Computed values

DFT (r2SCAN) predicts that Dy1 Ga3 (R-3m) has a formation enthalpy of -0.6 eV per atom.
r²SCAN+rVV10 predicts that Pbcn W2C(010) on R3m InGaZnO4(11-20) (remark: this method failed a lab check: work of separation) has an ideal work of separation (W_sep) of 2.74 J/m^2.
DFT-PBEsol gives YPt2B2C (I4/mmm) a bulk modulus B of 222 GPa.
DFT (r2SCAN) gives B1 Pd6 Sc2 (R-3m) a real part of the relative permittivity at 633 nm of 14 and an imaginary part of the dielectric constant at a wavelength of 633 nm of 30.
DFT (r2SCAN) gives Mg2PdAu6 (C2/m) a N(EF) including spin-orbit coupling of 0.30 per eV per atom.
DFT (r2SCAN) predicts that Rb8 Tl11 (R-3c) has a DOS at the Fermi level of 0.22 per eV per atom.
DFT (r2SCAN) predicts that ordered In0.5Al0.5S (I4/mcm) has a G-modulus of 28.0 GPa, a modulus of elasticity of 68.3 GPa, a Poisson ratio of 0.22, a mass density of 3.75 g/cc, a bulk modulus under hydrostatic loading of 39.9 GPa and a Ranganathan–Ostoja-Starzewski anisotropy index of 0.73.
DFT (r2SCAN) predicts that Au4 In1 Ti1 (Pmmm) has an atomic volume of 18 Å^3/atom.
DFT (r2SCAN) gives K3 S6 Ti1 Y2 (C2/m) a hole effective mass along [010] of 4.0 m_e.
DFT (r2SCAN) gives P4 Pd1 Si4 (P1) (at 600 K) a phonon frequency below which 50% of the heat is carried for a grain size of 100 nm of 82 cm⁻¹ and a phonon frequency below which 90% of the heat is carried for a grain size of 100 nm of 169 cm⁻¹.
r²SCAN with HSE06 band edges predicts that the Ge self-interstitial in Ca1 Ge2 O5 (P-1) (in the growth that favours it most) (remark: further charges may be stable) has a defect formation energy at the valence band maximum (q = +4) of -5.97 eV, a defect formation energy at the valence band maximum (q = +3) of -3.25 eV, a defect formation energy at the valence band maximum (q = +1) of 2.45 eV and a defect formation energy at the valence band maximum (q = 0) of 5.92 eV.
r²SCAN+rVV10 gives Y2Te2S (Ibam) a 4d orbital population per Y atom (occupied states) of 1.8, a 5s orbital population per Te atom (occupied states) of 1.7, a VBM-referenced center of mass of the occupied Te 5s partial DOS of -10.90 eV, a 5p orbital population per Te atom (occupied states) of 4.7, a VBM-referenced center of mass of the occupied Te 5p partial DOS of -2.43 eV and a 3p orbital population per S atom (occupied states) of 4.7.